Computed values

Ca<sub>8</sub>Bi<sub>3</sub>Sb<sub>3</sub> (calcium bismuth antimonide) (C2) by r2SCAN+rVV10 → Cv (T = 50 K) 157 J/(mol K), Cv (T = 100 K) 269 J/(mol K), Cv (T = 200 K) 325 J/(mol K), Cv (T = 298 K) 339 J/(mol K), Cv (T = 600 K) 346 J/(mol K), Cv (T = 1000 K) 349 J/(mol K)